Computed values

We ran DFT-r2SCAN on Ba<sub>2</sub>PbTiO<sub>6</sub> in No. 194 and found that its magnetic moment is 0.0 μB/atom.
We ran DFT-r2SCAN on CaLaCo<sub>4</sub>Si<sub>2</sub> in No. 187 and found that its magnetic moment is 0.0 μB/atom.
We ran DFT-r2SCAN on Ti<sub>2</sub>W<sub>3</sub>Pt in No. 123 and found that its magnetic moment is 0.0 μB/atom.
We ran r2SCAN+rVV10 on Ca<sub>2</sub>Ni in No. 12 and found that its magnetic moment is 0.1 μB/atom.
We ran DFT-r2SCAN on InWO<sub>4</sub> in No. 164 and found that its magnetic moment is 0.0 μB/atom.
When LaEuPo2 in P4/mmm (+2.25% shear strain between [001] and [100]) is calculated with DFT-HSE06, the magnetic moment is 1.8 μB/atom.
When Zn<sub>3</sub>FeO<sub>4</sub> in No. 31 is calculated with r2SCAN+U, the magnetic moment is 0.0 μB/atom.
When Y<sub>2</sub>CrCoSi<sub>2</sub>C in No. 8 is calculated with DFT-r2SCAN, the magnetic moment is 0.2 μB/atom.
When NiGaS<sub>2</sub>Cl in No. 9 is calculated with r2SCAN+rVV10, the magnetic moment is 0.0 μB/atom.
We ran optB86b-vdW on Ta<sub>2</sub>Te<sub>3</sub> in No. 12 and found that its magnetic moment is 0.0 μB/atom.
We ran DFT-r2SCAN on AuScS<sub>2</sub> in No. 166 and found that its magnetic moment is 0.0 μB/atom.
When RbPb2CeCl8 in P2/m, no. 10 is calculated with r2SCAN+U, the magnetic moment is 0.1 μB/atom.
We ran r2SCAN+rVV10 on K2ReBr2Cl4 in C2/m and found that its magnetic moment is 0.0 μB/atom.
We ran DFT-r2SCAN on RuO<sub>2</sub> in No. 122 and found that its magnetic moment is 0.0 μB/atom.
We ran r2SCAN+rVV10 on RhCd12As23 in P1 and found that its magnetic moment is 0.0 μB/atom.
We ran optB88-vdW on tetragonal CsO2 in I4/mmm and found that its magnetic moment is 0.3 μB/atom.
We ran r2SCAN+U+rVV10 on RbTl<sub>2</sub>MnCl<sub>5</sub> in No. 140 and found that its magnetic moment is 0.0 μB/atom.
We ran DFT-r2SCAN on ScCr<sub>2</sub>AlO<sub>6</sub> in No. 146 (+1.6% strain along [0001], no Poisson relaxation) and found that its magnetic moment is 0.6 μB/atom.
We ran DFT-r2SCAN on PdTeO4 in P21/c and found that its magnetic moment is 0.0 μB/atom.
When Ag<sub>3</sub>Hg in No. 10 is calculated with DFT-r2SCAN, the magnetic moment is 0.0 μB/atom.
We ran DFT (LDA) on PuRu<sub>2</sub>Si<sub>2</sub> in No. 69 (remark: not the ground state) and found that its magnetic moment is 0.0 μB/atom.
We ran DFT-r2SCAN on Pd<sub>3</sub>Pt<sub>4</sub>Al in No. 139 and found that its magnetic moment is 0.1 μB/atom.
We ran DFT-r2SCAN on Hf<sub>2</sub>SiAs<sub>3</sub> in No. 115 and found that its magnetic moment is 0.0 μB/atom.
When V<sub>4</sub>Rh<sub>5</sub> in No. 139 is calculated with DFT-r2SCAN, the magnetic moment is 0.0 μB/atom.